Computed values

formula, space group, functional, result
rhombohedral lithium cobalt oxide Li3CoO, R-3m, DFT-PBEsol, cell volume V (hexagonal axes) 172.3 Å³; number of formula units Z 3
orthorhombic tantalum niobium carbide TaNb7C8, Fmm2, MACE-MPA-0 (machine-learned potential), unit cell volume 752.6 Å³; number of formula units Z 4
cubic hafnium aluminum carbide Hf3AlC, Pm-3m, DFT-PBEsol, volume of the conventional unit cell (5 atoms) 86.99 Å³
orthorhombic intermetallic Ta3W6NbMo2, Immm, DFT-HSE06, unit cell volume 391.4 Å³; number of formula units Z 2
cubic yttrium bismuth telluride Y2BiTe, Fd-3m, DFT-r2SCAN, unit-cell volume 1951 Å³; number of formula units Z 16
Sc2Co21B6, Fm-3m, DFT-r2SCAN, conventional cell volume (Z = 4) 1166 Å³
triclinic mercury tin selenide HgSn11Se22, P-1, r²SCAN+rVV10, cell volume 918.0 Å³; number of formula units Z 1; volume per atom 27.00 Å³
cubic C, Fd-3m, DFT (LDA), unit cell volume 44.14 Å³; number of atoms in the cell 8; volume per atom 5.518 Å³
tetragonal strontium palladium oxide SrPdO2, P4/mmm, DFT-r2SCAN, unit cell volume (4 atoms) 56.65 Å³; volume per atom 14.16 Å³
Ta3W4Mo2, P-3m1, DFT-r2SCAN, unit cell volume (Z = 1) 147.6 Å³
LaSc2GaO6, R3, MACE-MPA-0 (machine-learned potential), volume of the unit cell (hexagonal axes) 369.8 Å³; number of formula units Z 3; volume per atom 12.33 Å³
monoclinic calcium manganese oxide Ca2Mn3O8, C2/m, r²SCAN+U, unit cell volume (Z = 2) 299.8 Å³